Simulation summary

compound & symmetry & case & experiment & method & remark & result \\
\hline
Ga$_{6}$P$_{2}$BiSb$_{3}$ & P3m1, trigonal & - & - & SevenNet-0 (machine-learned potential) & - & isotropic shear modulus μ (Hill approximation) 16.05 GPa; Young's modulus (Voigt–Reuss–Hill average) 42.82 GPa; C$_{11}$ 61.78 GPa; C$_{12}$ 31.93 GPa; C$_{13}$ 31.20 GPa; C$_{33}$ 76.10 GPa \\
LaTcSi (lanthanum technetium silicide) & P4/nmm, tetragonal & - & - & r²SCAN & - & absolute value of the nuclear quadrupole coupling constant of technetium 48.5 MHz; highest NQR transition frequency for Tc 8.09 MHz; V$_{zz}$(Si) 0.09 ×10²¹ V/m²; asymmetry parameter of the electric field gradient at Si 0.00 \\
KAuSe (potassium gold selenide) & Cmcm, orthorhombic & substitutional arsenic impurity at the selenium site (AsSe) & - & r2SCAN+rVV10 with HSE06 band edges & - & E$_{ZPL}$ (hole capture, initial charge -1) 1.40 eV; E$_{rel}$ (h⁺ capture at q = -1) 0.26 eV; mean phonon energy E$_{ph}$ for capture of a hole by the -1 charge state 18 meV; HR factor S, lower limit (h⁺ capture, charge state -1) 14.5; classical energy barrier for hole capture by multiphonon emission at charge -1 1.27 eV; peak photon energy emitted if hole capture by the -1 charge state is radiative 1.14 eV \\
Co$_{2}$Al$_{2}$Ge (cobalt aluminum germanide) & P$\bar{3}$m1, trigonal & - & - & PBEsol+DMFT & - & calculated electronic band gap 0.00 eV \\
ScNiP & Pnma & - & - & r²SCAN & - & elastic stiffness constant C$_{11}$ 270 GPa; elastic stiffness constant C$_{12}$ 93.6 GPa; elastic stiffness constant C$_{13}$ 90.6 GPa; elastic stiffness constant C$_{22}$ 283 GPa; elastic stiffness constant C$_{23}$ 114 GPa; elastic stiffness constant C$_{33}$ 273 GPa \\
NaYRuH6 & F-43m & - & - & HSE06+BSE & - & lowest bright exciton energy 3.556 eV; n(589 nm) with excitonic effects 2.369 \\
VMo & Pm-3m & - & - & HSE06 & - & mean density of states in a window of roughly ±0.2 eV centred on E$_{F}$ 0.550 states/eV per atom; average band velocity magnitude at E$_{F}$ 7.980 10⁵ m/s; isotropic shear modulus μ (Hill approximation) 44.00 GPa; Young's modulus (Voigt–Reuss–Hill average) 124.7 GPa; C$_{11}$ 415.7 GPa; C$_{12}$ 169.2 GPa \\
rhombohedral lanthanum aluminate & - & - & thermal conductivity 0.32 W/(cm K) (single crystal, substrate at superconducting YBCO bolometer operating temperature) & HSE06 & - & 300 K lattice thermal conductivity (LTC) along a from the Peierls–Boltzmann equation using HSE06 8.06 W/mK; κ$_{ph}$,b (300 K, HSE06 BTE) 8.06 W/mK; lattice thermal cond. κ$_{latt}$ ∥ c (T = 300 K, HSE06, Boltzmann eq.) 10.73 W/mK; phonon mean free path at 50% cumulative lattice thermal conductivity at 300 K (BTE, HSE06) 3.8 nm; isotropic average of κ$_{l}$ at 300 K in the absence of isotopic disorder (HSE06 Boltzmann transport calculation) 8.96 W/mK; relative contribution of four-phonon processes to the scattering of heat-carrying modes at 300 K, from the Boltzmann transport equation with HSE06 9.9 % \\
CuZnRuO$_{4}$ (copper zinc ruthenium oxide) & Imma, orthorhombic & - & - & r²SCAN & - & J$_{s}$ 0.15 T; degree of spin polarisation at the Fermi energy -100 % \\
Pb2HfTiO6 & I4mm & - & - & r²SCAN & - & average volume per atom 13.4 A^3/atom \\
magnesium molybdate (MgMoO$_{4}$) & C2/c, monoclinic & - & - & r²SCAN & - & m$_{h}$* (harmonic average over directions) 2.792 m₀ \\
CsTlCo$_{2}$Br$_{8}$ (cesium thallium cobalt bromide) & P$\bar{1}$, triclinic & - & - & r2SCAN+U+rVV10 & - & electron effective mass at 14° from the b axis 13 m₀; electron effective mass along an axis tilted 24 degrees from [10$\bar{1}$] 27 m₀; electron effective mass along an axis tilted 8 degrees from [1$\bar{1}$1] 43 m₀ \\
β-magnesium silicide & - & silicon vacancy (VSi), growth conditions most conducive to defect formation & - & r2SCAN with HSE06 band edges & further charges may be stable & defect formation enthalpy with the Fermi energy at midgap 1.62 eV \\
LaSbS$_{2}$Br$_{2}$ & P2$_{1}$/c, monoclinic & substitutional magnesium impurity at the lanthanum site (MgLa), 4e site (0.38, 0.62, 0.26) & - & DD-RSH-CAM & - & E(-/+) - E$_{VBM}$ 0.87 eV; E$_{CBM}$ - E(-/+) 2.62 eV \\
Sr$_{3}$Au$_{4}$Zn$_{2}$ intermetallic & C2/m, monoclinic & - & - & r²SCAN & - & absorption cross section per unit volume of a small sphere in water from 400 to 700 nm 26 μm²/μm³; absorption cross section per unit volume of a small sphere in water from 700 to 1350 nm 7.6 μm²/μm³ \\
Ba$_{4}$PdAu$_{2}$ intermetallic & C2/m, monoclinic & - & - & r²SCAN & - & bulk modulus K 22 GPa \\
Na$_{2}$PuSe$_{3}$ (sodium plutonium selenide) & C2/m, monoclinic & - & - & r2SCAN+rVV10 & - & electron effective mass along the a axis 5.7 m₀; effective mass of electrons along the crystallographic b axis 17 m₀ \\
Ba$_{3}$Sr$_{3}$Te$_{2}$Se$_{4}$ & C2, monoclinic & - & - & MACE-MPA-0+D3(BJ) (machine-learned potential) & - & formation energy -1.98 eV atom⁻¹ \\
Hf$_{8}$Ir$_{4}$As$_{3}$P & Cm, monoclinic & - & - & HSE06 & doubtful: it includes the strain energy of another functional's geometry & formation energy -1.12 eV atom⁻¹ \\
terbium hexaboride (TbB$_{6}$) & Pm$\bar{3}$m, cubic & - & - & r²SCAN & - & interband imaginary permittivity ε″ at 3 eV 5.6; interband imaginary permittivity ε″ at 5 eV 8.6 \\
KVPO4·H2O & Pmn21 & - & - & r2SCAN+U shifted to the HSE06 gap & - & refractive index extrapolated to infinite wavelength 1.64; high-frequency dielectric constant 2.68; index of refraction at 589 nm 1.65; birefringence in the long-wavelength limit 0.023; birefringence at 589 nm 0.025; V$_{d}$ 61 \\
a-Si$_{0.29}$Sn$_{0.29}$In$_{0.26}$Zn$_{0.16}$O$_{1.71}$ & - & - & - & r²SCAN & a learned potential made the glass & ε$_{s}$ 11.811 \\
CsGa2H3P2O10 & P21/c & - & - & r2SCAN shifted to the HSE06 gap & - & refractive index extrapolated to infinite wavelength 1.61; high-frequency dielectric constant 2.59; index of refraction at 589 nm 1.62; birefringence in the long-wavelength limit 0.026; birefringence at 589 nm 0.027; V$_{d}$ 77 \\
bismuth diselenide (BiSe$_{2}$) & C2/m, monoclinic & - & - & HSE06+SOC & - & undoped electrical conductivity over relaxation time along the best-conducting direction at 600 K 0.0086 ×10¹⁸ per Ω m s; undoped electrical conductivity over relaxation time along the best-conducting direction at 900 K 0.16 ×10¹⁸ per Ω m s; σ/τ (no doping, second principal direction, T = 600 K) 0.0052 ×10¹⁸ per Ω m s; σ/τ (no doping, second principal direction, T = 900 K) 0.11 ×10¹⁸ per Ω m s; σ$_{3}$/τ (undoped, 600 K) 0.0011 ×10¹⁸ per Ω m s; σ$_{3}$/τ (undoped, 900 K) 0.022 ×10¹⁸ per Ω m s \\